{"formula": "Ti2V5Mo2", "sg": "C2/m", "xc": "r2SCAN", "magnetic moment [μB per formula unit]": 0.00}
{"formula": "FeAg3F7", "sg": "Cmmm", "xc": "SCAN+rVV10", "remark": "other calculations of this phase find no net moment", "total spin moment [μB per formula unit]": 4.00}
{"formula": "Mn7O12", "sg": "C2/m", "xc": "r2SCAN+U", "net magnetic moment [μB/formula unit]": 0.00}
{"formula": "Ga2Nb5N4", "sg": "P-6m2", "xc": "r2SCAN", "net moment [μB/formula unit]": 0.00}
{"formula": "TlLaThS4", "sg": "I2_12_12_1", "xc": "r2SCAN+rVV10", "net moment [μB/formula unit]": 0.00}
{"formula": "cubic perovskite AgMgF3", "xc": "r2SCAN", "net magnetic moment [μB per formula unit]": 0.00}
{"formula": "Ca3Co4Ga2", "sg": "C2/m", "xc": "PBEsol", "magnetic moment [μB per formula unit]": 3.52}
{"formula": "tetragonal potassium azide", "xc": "r2SCAN", "magnetic moment [μB per formula unit]": 0.00}
{"formula": "CdUF6", "sg": "P-6", "xc": "r2SCAN", "total magnetic moment [μB/formula unit]": 0.00}
{"formula": "Ga4Al2O9", "sg": "C2/m", "xc": "HSE06", "net magnetic moment per f.u. [μB]": 0.00}
{"formula": "In2Ti4N3", "sg": "P-3m1", "xc": "r2SCAN", "total spin moment [μB per formula unit]": 0.00}
{"formula": "Mg6OsS6O2", "sg": "I4/mmm", "xc": "rVV10", "remark": "another spin order may be lower", "net moment [μB/formula unit]": 2.00}
{"formula": "WMo2Se4S2", "sg": "Amm2", "xc": "r2SCAN", "total magnetic moment per formula unit [μB]": 0.00}
{"formula": "RuAu7", "sg": "I4/mmm", "xc": "r2SCAN", "M_tot [μB per formula unit]": 0.00}
{"formula": "Rb2NiBr6", "sg": "Fm-3m", "xc": "r2SCAN+rVV10", "net moment per formula unit [μB]": 2.00}
{"formula": "Tl2Pb3Cl12", "sg": "P-3", "xc": "r2SCAN+rVV10", "net moment per formula unit [μB]": 0.00}
{"formula": "FePtPdCu", "sg": "F222", "xc": "PBEsol", "remark": "another spin order may be lower", "total spin moment per formula unit [μB]": 3.82}
{"formula": "Rh2Ti2V2N3", "sg": "P-3m1", "xc": "OFR2", "net magnetic moment per f.u. [μB]": 0.00}
{"formula": "Ta4VSi3", "sg": "I4/mcm", "xc": "PBEsol", "total magnetic moment [μB per formula unit]": 0.00}
{"formula": "Au3Cr11O18", "sg": "P-1", "xc": "r2SCAN+U", "magnetic moment [μB per formula unit]": 0.00}
{"formula": "CoNi3", "sg": "Pmma", "xc": "r2SCAN", "net moment per formula unit [μB]": 4.1}
{"formula": "Ti2Ag3", "sg": "I4/mmm", "xc": "r2SCAN", "remark": "another spin order may be lower", "total magnetic moment [μB per formula unit]": 2.23}
{"formula": "Ag2MgSiTe4", "sg": "I-42m", "xc": "r2SCAN+rVV10", "net moment [μB/formula unit]": 0.00}
{"formula": "GaMoO2", "sg": "P2/c", "xc": "r2SCAN+rVV10", "magnetic moment [μB per formula unit]": 0.00}